Simulation summary

compound  space group  theory  result
triclinic BaAsP2  P-1, no. 2  PET-OMat-S (machine-learned potential)  unit cell volume (Z = 2) 212.3 Å³
rhombohedral Sc3LuO6  R3, no. 146  r2SCAN  unit cell volume (hexagonal axes, Z = 3) 363.4 Å³; volume per atom 12.11 Å³